the (110) orthorhombic Ag2 S3 Si1 surface (Cmc21) (terminated by 2 S, with Si beneath) was studied in r2SCAN, where its tensile surface stress averaged over directions equals -0.2 N/m.
Within r2SCAN, the (01-12) surface of NaSr3SbO6 (R-3c) (ending in half a plane of NaSr over O) is found to have a tensile surface stress averaged over directions of 0.5 N/m.
Within r2SCAN, the (110) surface of HfTaSn (I4/mmm) (ending in half a plane of Ta over HfSn) is found to have a tensile surface stress averaged over directions of 3.1 N/m.
Within r2SCAN, the (100) surface of B2 ScRh (Pm-3m) (ending in half a plane of Rh over Sc) is found to have a tensile surface stress averaged over directions of 0.5 N/m.
the (01-11) α-Mg3Bi2 surface (P-3m1) (Bi-terminated, with Mg beneath) was studied in r2SCAN+rVV10, where its tensile surface stress averaged over directions equals -0.1 N/m.
Within r2SCAN, the (010) monoclinic Bi2 O7 Ti2 surface (C2/m) (Bi-terminated, with 2 O beneath) is found to have a tensile surface stress averaged over directions of 0.4 N/m.
The (10-1) surface of TaSb2 (C2/m) (ending in Sb over Sb and Ta) was studied in r2SCAN, where its tensile surface stress averaged over directions equals 1.9 N/m.
The (010) surface of CuGaTeS (Cc) (ending in Ga over TeS) was studied in r2SCAN, where its tensile surface stress averaged over directions equals 0.5 N/m.
the (10-11) hexagonal Pr5 Sn3 surface (P63/mcm) (Sn-terminated, with half a plane of Pr and Pr beneath) was studied in r2SCAN, where its tensile surface stress averaged over directions equals 0.2 N/m.
Within r2SCAN, the (10-14) rhombohedral Na1 S2 Sn1 surface (R-3m) (Na1 S2 Sn1-terminated, with Na1 S2 Sn1 beneath) is found to have a tensile surface stress averaged over directions of 0.2 N/m.
The (112) surface of Zr3Rh7Si4 (C2/m) (ending in RhSi2 over Rh) was studied in r2SCAN, where its tensile surface stress averaged over directions equals 1.5 N/m.
Within r2SCAN, the (201) surface of CaRh2In2 (P4/mbm) (ending in Rh over In) is found to have a tensile surface stress averaged over directions of 2.3 N/m.
the (100) γ-TiCu surface (P4/nmm) (terminated by half a plane of TiCu, with TiCu beneath) was studied in r2SCAN, where its tensile surface stress averaged over directions equals 2.4 N/m.
the (10-1) monoclinic Ca2 O6 Ru1 Sc1 surface (P21/c) (O-terminated, with O and O beneath) was studied in r2SCAN, where its tensile surface stress averaged over directions equals 1.6 N/m.
Within r2SCAN+rVV10, the (100) triclinic C10H8CdClN3O2 surface (P-1) (terminated by half a plane of H, with H beneath) is found to have a tensile surface stress averaged over directions of 0.0 N/m.
Within r2SCAN, the (100) orthorhombic Sc6 Sn1 Zn5 surface (Cmmm) (Sc6 Sn1 Zn5-terminated, with Sc6 Sn1 Zn5 beneath) is found to have a tensile surface stress averaged over directions of 1.4 N/m.